Compound, Space group, Case, Method, Geometric slab thickness excluding atomic radii [Å], Smallest interatomic separation [Å]
HgLi2HF6, C2/m, "(100) surface, slab thickness = 11.2 Å", DFT-r2SCAN, 9.957, 1.052